At the r2SCAN+U+rVV10 level, K3Mn2SnCl9 (P-3m1, No. 164) shows a basal-plane hole effective mass of 1.1 m₀ and a hole eff. mass (c direction) of 6.5 m₀. At the r2SCAN+U level, SrLaCoFeO6 (Cm, No. 8) shows a 3d orbital population per Fe atom (occupied states) of 5.6, a band center ε_3d − E_VBM of occupied Fe states of -6.09 eV, a 2p orbital population per O atom (occupied states) of 5.0 and a band center ε_2p − E_VBM of occupied O states of -2.80 eV. According to r2SCAN, a randomly mixed alloy of V0.722Cr0.278Si2 (P6222, No. 180) has a mean absolute spin magnetic moment within Cr atomic spheres of 0.43 μ_B and a mean absolute spin magnetic moment within V atomic spheres of 0.14 μ_B. According to r2SCAN+rVV10 shifted to the HSE06 gap, C22H36CdN6O10S4 (P-1) has a direct absorption edge (α = 1 μm⁻¹) of 3.75 eV, a calculated onset–gap separation (E_onset − E_gap) of 0.05 eV, a direct absorption edge (α = 10 μm⁻¹) of 3.79 eV, a direct absorption coefficient at 589 nm of 0.00 per μm and an ideal solar cell efficiency for a 0.5 μm thick absorber with direct absorption only of 0.4 %. At the r2SCAN level, La2Ni4Ge3Sb (P4mm, No. 99) shows an average Bader charge of La of 1.54 e, an average Bader charge of Ni of -0.31 e, an average Bader charge of Ge of -0.44 e and an average Bader charge of Sb of -0.51 e. According to r2SCAN, BiGaV2O8 (P-3m1) has an energy above the ground-state hull of 78 meV/atom, a cohesive energy of the solid of 5.24 eV/atom, a crystal density of 5.10 g/cm³ and a DFT+SOC formation energy of -2.100 eV/atom. At the r2SCAN level, Rb3P6N11 (P4132, No. 213) shows a specific heat c at T = 300 K of 0.503 J/g·K. At the r2SCAN level, PuGa (Immm, No. 71) shows an orbital-resolved DOS at E_F for Pu 6d (eV⁻¹ per Pu atom) of 0.33, an orbital-resolved DOS at E_F for Pu 5f (eV⁻¹ per Pu atom) of 1.85, an orbital-resolved DOS at E_F for Ga 4s (eV⁻¹ per Ga atom) of 0.019 and an orbital-resolved DOS at E_F for Ga 4p (eV⁻¹ per Ga atom) of 0.24. At the r2SCAN level, Sc2FeCuC (P4/mmm) shows a Néel temperature T_N of 633 K, a T_MF of 1030 K, a fastest spin-wave speed of 100 km s⁻¹ and a magnon velocity (minimum) of 60 km s⁻¹. According to r2SCAN, CaLaNi8B2 (P6/mmm, No. 191) has an intensity reflection coefficient at 450 nm of 53 %, an intensity reflection coefficient at 550 nm of 62 %, an intensity reflection coefficient at 633 nm of 59 % and an intensity reflection coefficient at 650 nm of 58 %. According to r2SCAN+rVV10 with HSE06 band edges, a silicon substitutional on gallium in CdGa4Sb4Se (R3m, No. 160) (3a site (0, 0, 0.6), most favorable growth conditions for the defect) has a ΔE_f(q = +1) with the Fermi energy at the VBM of 0.17 eV and a ΔE_f(q = 0) with the Fermi energy at the VBM of 0.96 eV. According to r2SCAN, the (111) facet of MgInCr4Se8 (F-43m, No. 216) (terminated by Cr over Mg and, on the other side, terminated by In over 3 Se) has a surface energy averaged over both terminations of 0.61 J/m2 and a mean direction-averaged surface stress (tensile positive) of 0.0 N/m.